First-principles data

| crystal | space group | theory | Sommerfeld coefficient γ [mJ/(mol K²)] |
|---|---|---|---|
| Zr3Ru | P4/mmm | PBEsol with the coupling to phonons | 12.31 |
| YPt2B2C | I4/mmm | PBEsol with the coupling to phonons | 13.47 |